{"compound": "Pt3MnCa2Si4", "space_group": "P-4m2", "method": "r²SCAN", "density of states at the Fermi level with spin-orbit coupling [per eV per atom]": 0.42, "cohesive energy Ec including the spin-orbit interaction [eV/atom]": 5.04}
{"compound": "BaCaPt2N2", "space_group": "P-4m2", "method": "MS-PBEl", "D(E) averaged from about 0.2 eV below to about 0.2 eV above EF [states/eV per atom]": 0.281}
{"compound": "Ni2La2ON3", "space_group": "Fmmm", "method": "GGA-PBEsol", "B0 [GPa]": 171}
{"compound": "Cu5Co3", "space_group": "P4/mmm", "method": "r²SCAN", "lowest zone-center optical phonon frequency (negative if imaginary) [cm-1]": 68.39}
{"compound": "ordered KAl0.5Ga0.5Se2", "space_group": "I-4", "method": "GGA-PBEsol", "electron effective mass [mₑ]": 0.26}
{"compound": "NiSi2 contact on Si(110)", "method": "r2SCAN with HSE06 band edges", "remark": "this method failed a lab check: a barrier's change on adding atoms", "Schottky barrier Φn [eV]": 0.450, "Schottky barrier Φp [eV]": 0.669, "experimental value": "NiSi2 on Si: Schottky barrier for electrons = 0.66 eV (n-type Si), Schottky barrier for holes = 0.43 eV (p-type Si)"}
{"compound": "Ti3PtO", "space_group": "I4/mcm", "method": "r²SCAN", "elastic stiffness constant C11 [GPa]": 286, "elastic stiffness constant C13 [GPa]": 158, "elastic stiffness constant C33 [GPa]": 226, "elastic stiffness constant C66 [GPa]": 99.5}
{"compound": "Cs3Gd(PO4)2", "space_group": "P21", "method": "HSE", "calculated min. direct gap [eV]": 6.18}
{"compound": "La2RhPt3Ga4", "space_group": "P-4m2", "method": "r²SCAN", "EFG Vzz (La) [×10²¹ V/m²]": 4.24, "EFG asymmetry parameter η at the La site": 0.42, "La quadrupolar coupling magnitude [MHz]": 21.1, "highest-frequency La NQR line [MHz]": 4.44, "EFG Vzz (Rh) [×10²¹ V/m²]": 3.23, "EFG asymmetry parameter η at the Rh site": 0.00}
{"compound": "AuNb8", "space_group": "I4/mmm", "system": "(001) biaxial strain, ε = -2%", "method": "r2SCAN+SOC", "D(E) averaged from about 0.2 eV below to about 0.2 eV above EF [states/eV per atom]": 0.841}
{"compound": "Al3Zn5Cu2Ni8Ta2", "space_group": "R3m", "method": "r²SCAN", "V/N [Å³ per atom]": 12}
{"compound": "lithium disilicate", "space_group": "Pbcn", "method": "DD-r2SCANH", "calculated E_gap [eV]": 9.8}